First-principles data

[r²SCAN+rVV10 with HSE06 band edges] rhombohedral MoS2 (0001)/cubic GeTe (111): valence offset (film less substrate) = -1.10 eV, conduction offset (film less substrate) = 0.03 eV
[r²SCAN+rVV10] Ca2RhB (calcium rhodium boride) (space group R3m): resistivity times mean free path along worst axis = 36.6 ×10⁻¹⁶ Ω m²
[r²SCAN with spin–orbit coupling] BaSr2(PO4)2 (space group R-3m): valence spin splitting = 0.00 meV, valence spin splitting coefficient α = 0.00 eV Å, conduction spin splitting = 0.00 meV, conduction spin splitting coefficient α = 0.00 eV Å
[r²SCAN+rVV10 with HSE06 band edges] CdAl4Sb4S (space group R3m), Fe replacing Al (Fe_Al), site 3a at 0 0 0.39: zero phonon line (electron capture at charge 0) = 0.76 eV, relaxation energy (electron capture at charge 0) = 0.13 eV, mean phonon energy (electron capture at charge 0) = 36 meV, lower bound on the Huang Rhys factor (electron capture at charge 0) = 3.7, classical barrier to nonradiative capture (electron capture at charge 0) = 0.76 eV, emission peak if radiative (electron capture at charge 0) = 0.63 eV